{"compound": "1T-TiS2", "method": "r2SCAN+D3(BJ)", "lattice parameter a [Å]": 3.403, "lattice parameter c [Å]": 5.696, "density ρ [g/cm3]": 3.255, "average nearest-neighbour interatomic distance [Å]": 2.415, "average bond length from S to its 3 closest atoms [Å]": 2.415, "lab value": "a = 3.407, c = 5.701 Å (hexagonal), density = 3.27 g/cm³ (C6)"}
{"compound": "monoclinic Sc2S3", "space_group": "#12", "method": "HSE", "high-frequency dielectric constant ε∞": 6.43, "index of refraction": 2.54, "Δn": 0.093, "below-gap reflectance": 0.189, "electronic polarizability αe [Å³ per formula unit]": 16.4}
{"compound": "Ge(100)/InGaN2(100) [wurtzite (11-20)] junction", "method": "r2SCAN+rVV10 with HSE06 band edges", "valence band offset Ev(Ge) − Ev(InGaN2) [eV]": 1.66, "conduction band offset Ec(Ge) − Ec(InGaN2) [eV]": 0.737}
{"compound": "MgCd2Zn3S6", "space_group": "P3m1", "method": "GGA-PBEsol", "lowest zone-centre optic mode frequency (negative when imaginary) [cm⁻¹]": 30.85, "direction-averaged optical dielectric constant": 5.792, "Tr(κL)/3 at 300 K [W m⁻¹ K⁻¹]": 8.576, "κ_lat ⊥ c at 300 K [W m⁻¹ K⁻¹]": 9.933, "average lattice thermal conductivity of the isotopically pure crystal at 300 K [W m⁻¹ K⁻¹]": 8.917, "n_avg (long-wavelength limit, mean over directions)": 2.407}
{"compound": "SiS2(100)/Y2SiO5(11-1) stack", "method": "r2SCAN+rVV10", "work of separation W_sep [J/m²]": 0.42, "shortest interatomic distance across the interface [Å]": 1.63, "interfacial dipole energy [eV]": 1.03}
{"compound": "monoclinic ZrO2", "space_group": "P21/c", "system": "interstitial Mo", "method": "HSE", "remark": "further charges may be stable", "(+6/+5) level relative to the valence band maximum [eV]": 0.48, "(+6/+5) level's depth below the conduction band minimum [eV]": 4.78, "(+5/+4) level relative to the valence band maximum [eV]": 1.53, "(+5/+4) level's depth below the conduction band minimum [eV]": 3.73, "(+4/+3) level relative to the valence band maximum [eV]": 2.00, "(+4/+3) level's depth below the conduction band minimum [eV]": 3.25}
{"compound": "orthorhombic Ru2WNbTa2", "space_group": "#65", "system": "-3% uniaxial strain along [001]", "method": "optB88-vdW", "electronic DOS in a window of about ±0.2 eV centered on the Fermi energy [states/eV per atom]": 0.704}
{"compound": "monoclinic Mo3Ta2V2", "space_group": "#12", "method": "PET-MAD-S 1.6 (machine-learned potential)", "E_form [eV/atom]": -0.14}
{"compound": "trigonal AlLiRb2H6", "space_group": "#164", "method": "r²SCAN", "EFG Vzz (H) [×10²¹ V/m²]": 0.47, "EFG asymmetry (H)": 0.33, "unsigned quadrupole coupling constant (QCC) of H [MHz]": 0.033, "max. NQR freq. (H) [MHz]": 0.027}
{"compound": "1T-PtS2", "system": "platinum self-interstitial (Pt_i), in the growth that favours it most", "method": "r2SCAN+rVV10 with HSE06 band edges", "formation energy E_f of the defect with charge 0 for a Fermi level at the top of the valence band [eV]": 2.62, "formation energy E_f of the defect with charge -1 for a Fermi level at the top of the valence band [eV]": 3.94, "formation energy E_f of the defect with charge -2 for a Fermi level at the top of the valence band [eV]": 5.40}
{"compound": "FeSeS", "space_group": "Pmn21", "system": "at 600 K", "method": "r²SCAN", "median mean free path Λ of thermal energy carriers [nm]": 27, "median group speed of heat-conducting phonon modes [km s⁻¹]": 3.5, "median τph (heat carriers) [ps]": 7.3}
{"compound": "wurtzite BeO", "space_group": "P63mc", "method": "r²SCAN", "wavenumber of the highest-lying longitudinal polar phonon [cm⁻¹]": 1112, "lab value": "zone-centre LO phonon = 1097 cm⁻¹ (wurtzite (bromellite), E1)"}
{"compound": "monoclinic Mn5Co3O16", "space_group": "#8", "method": "r2SCAN+U", "calculated lowest direct bandgap [eV]": 1.38}
{"compound": "InTi2C MAX phase", "system": "-2.25% uniaxial strain along [0001]", "method": "HSE", "calculated bandgap energy [eV]": 0.00, "lab value": "unstrained InTi2C (P63/mmc): band gap = 0 eV (a metal, no gap)"}
{"compound": "orthorhombic MgB4", "space_group": "#62", "system": "scandium atom occupying a magnesium lattice site (Sc_Mg), 1 in 8", "method": "HSE", "remark": "doubtful: it includes the strain energy of another functional's geometry", "substitutional energy [eV]": -0.71}
{"compound": "orthorhombic Mg3PbSeTe3", "space_group": "#25", "method": "r2SCAN+rVV10", "E_form [eV/atom]": -0.87}
{"compound": "Cd6S5Se", "space_group": "C222", "method": "GGA-PBEsol", "isotropic aggregate VS [km s⁻¹]": 1.853, "elastic Debye temperature θD [K]": 212.0}
{"compound": "monoclinic GaScN2", "space_group": "#10", "system": "+2.4% biaxial strain in the (100) plane, other dimensions held", "method": "HSE", "remark": "without LO-TO splitting", "highest-frequency Γ mode without LO–TO splitting [cm⁻¹]": 694}
{"compound": "triclinic Zn13Ni2", "space_group": "#2", "method": "r²SCAN", "magnetization M [μB/atom]": 0.00}
{"compound": "rhombohedral KHCl2", "space_group": "#166", "method": "LDA", "conduction-band effective mass [m0]": 0.49}
{"compound": "tetragonal Rh9MoTi2", "space_group": "#123", "method": "r²SCAN", "Ti 3d contribution to N(EF) in states per eV per Ti atom": 0.34, "Mo 4d contribution to N(EF) in states per eV per Mo atom": 0.46, "Rh 4d contribution to N(EF) in states per eV per Rh atom": 0.51}
{"compound": "Ca3Bi5", "space_group": "I-4m2", "method": "r2SCAN+rVV10", "product of resistivity and electron mean free path along the least favourable axis [×10⁻¹⁶ Ω m²]": 50.6}
{"compound": "β-V2O5", "space_group": "#11", "system": "vanadium vacancy (Vac_V), site 2e at 0.74 0.25 0.22, in equilibrium with the phases into which the crystal would decompose", "method": "r2SCAN+rVV10 with HSE06 band edges", "formation energy E_f of the defect with charge -5 for a Fermi level at the top of the valence band [eV]": 15.99}
{"compound": "SrAg2MnV2O8", "space_group": "C2/c", "system": "(001) surface, ending in half a plane of SrO2 over V, O, AgO, O, Mn, O, AgO, O, V, SrO2 and V", "method": "r2SCAN+U", "Mn magnetic moment (topmost sites, within atomic spheres) [μ_B]": 4.17}
{"compound": "interface between Co(0001) and LaScO3(100) (orthorhombic perovskite type)", "method": "r2SCAN+rVV10 with HSE06 band edges", "n-type SBH [eV]": 2.29}
{"compound": "tetragonal ZrGeO4", "space_group": "#88", "method": "SCAN", "aggregate shear modulus [GPa]": 97.6, "E (polycrystalline average) [GPa]": 257, "Poisson's ratio of a randomly oriented polycrystal": 0.314, "single-crystal elastic constant C11 [GPa]": 422, "single-crystal elastic constant C12 [GPa]": 180, "single-crystal elastic constant C13 [GPa]": 141}
{"compound": "RbBF4", "space_group": "Pnma", "method": "r²SCAN", "wavenumber of the highest-lying longitudinal polar phonon [cm⁻¹]": 1170}
{"compound": "monoclinic C17H17NO", "space_group": "#4", "method": "r2SCAN+rVV10", "unsigned quadrupole coupling constant (QCC) of N [MHz]": 3.52, "max. NQR freq. (N) [MHz]": 3.01}
{"compound": "KTbS2(0001)/SrV2O6(100) stack", "method": "r2SCAN+rVV10", "work of separation W_sep [J/m²]": 0.32, "shortest interatomic distance across the interface [Å]": 2.76, "interfacial dipole energy [eV]": -3.89}
{"compound": "Ba3AlN3", "space_group": "P-1", "method": "HSE", "formation energy E_f of the most favorable swap defect between two different elements [eV]": 2.60}
{"compound": "Na3Ca2PaTe6", "space_group": "C2/m", "method": "r2SCAN+rVV10", "ΔE_hull [meV/atom]": 0.0, "energy of cohesion [eV/atom]": 3.88, "density ρ [g/cm3]": 4.99, "ΔEf with SOC [eV/atom]": -1.407}
{"compound": "orthorhombic Nb2AmFrO7", "space_group": "#26", "method": "r²SCAN", "6d orbital population per Am atom (occupied states)": 1.1, "occupied Am 6d band centre relative to the VBM [eV]": -4.53, "5f orbital population per Am atom (occupied states)": 6.2, "occupied Am 5f band centre relative to the VBM [eV]": -0.69, "4d orbital population per Nb atom (occupied states)": 2.5, "occupied Nb 4d band centre relative to the VBM [eV]": -5.24}